Computed values

Compound; Space group; Case; Functional; Remark; Result
Sr₂Cu(SeO₃)₂Cl₂; #14; -; DFT-r2SCAN; -; theoretical direct gap E_g^dir 1.54 eV
ordered Bi₂Se₁.₅S₁.₅; #26; -; r2SCAN+rVV10; -; "crystal density 7.30 g/cm³; energy above the convex hull of competing phases 11 meV atom⁻¹; atomisation energy per atom 3.19 eV atom⁻¹"
C₁₇H₁₆O₄S; #9; -; r2SCAN+rVV10; -; "2p-projected electron count per C site in the occupied bands 2.7; DOS-weighted average of E − E_VBM over occupied C 2p states -5.36 eV; 1s-projected electron count per H site in the occupied bands 0.7; DOS-weighted average of E − E_VBM over occupied H 1s states -6.14 eV; 2p-projected electron count per O site in the occupied bands 4.4; DOS-weighted average of E − E_VBM over occupied O 2p states -4.88 eV"
49.6In₂O₃·45SnO₂·5.4Ga₂O₃ glass; -; -; r2SCAN+rVV10; a learned potential made the glass; "harmonic heat capacity at 500 K 0.429 J/g·K; harmonic heat capacity at 600 K 0.442 J/g·K"
Al₄NAs₂Sb; #160; -; MACE-MPA-0 (machine-learned potential); -; "second-order elastic constant C11 35.04 GPa; second-order elastic constant C12 98.25 GPa; second-order elastic constant C13 64.42 GPa; second-order elastic constant C33 141.0 GPa; second-order elastic constant C44 24.94 GPa"
Ca₃Al₂S₆; #146; -; DFT-r2SCAN; doubtful; hole effective mass (harmonic mean over directions) 4.613 m_e
TbHo₃S₆; #11; Tb antisite on the Ho site, crystallographic site 2e at (0.68, 0.25, 0.0), synthesis conditions most favoring the defect; r2SCAN with HSE06 band edges; -; defect formation energy E^f for a mid-gap Fermi level -0.05 eV
LaSnSbO₆; #149; -; DFT-r2SCAN; -; "elastic modulus c11 261 GPa; elastic modulus c12 130 GPa; elastic modulus c13 94.0 GPa; elastic modulus c33 162 GPa; elastic modulus c44 59.4 GPa; elastic modulus c15 21.3 GPa"
ScRuRh2B; P4/mmm; neutral H interstitial, 30-atom cell; BEEF-vdW; -; density of states within about 0.4 eV of the Fermi energy 0.579 states/eV per atom
strontium borophosphate; #152; -; DFT-r2SCAN; -; bulk modulus B 98 GPa
YGaGe₂; #123; -; DFT-r2SCAN; -; V/N 19.6 Å^3/atom
Ra₂Cu₂PuSe₅; #12; -; r2SCAN+rVV10; -; "electron DOS effective mass 5.6 m_e; effective DOS N_c (T = 300 K) 3.3e+20 cm⁻³; energy offset of the next same-spin conduction band 0.06 eV; hole effective mass m_h* 1.8 m_e; hole density-of-states effective mass 3.0 m_e; effective DOS N_v (T = 300 K) 1.3e+20 cm⁻³"
Zr₃InN; #127; -; DFT-r2SCAN; -; "perceptual lightness L* 78; a* value -1; color parameter b* 3; metric chroma C*_ab 3"
Rb3LiNp3S8; R-3m; -; r2SCAN+rVV10; -; "electron DOS effective mass 6.2 m_e; effective DOS N_c (T = 300 K) 3.9e+20 cm⁻³; energy offset of the next same-spin conduction band 0.06 eV; hole effective mass m_h* 8.1 m_e; hole density-of-states effective mass 6.0 m_e; effective DOS N_v (T = 300 K) 3.7e+20 cm⁻³"
Tl₂Mg(SeO₄)₂·6H₂O; #14; -; DFT-r2SCAN; -; "E_above_hull 0.0 meV atom⁻¹; atomisation energy per atom 3.67 eV atom⁻¹; crystal density 3.85 g/cm³; formation enthalpy with spin-orbit coupling -1.121 eV atom⁻¹"
C26H32B2N2P2; P-1; -; r2SCAN+rVV10; -; "V_zz(N) -9.44 ×10²¹ V/m²; η_Q(N) 0.24; size of the N NMR quadrupolar coupling C_Q 4.67 MHz; highest pure quadrupole resonance frequency of nitrogen 3.78 MHz"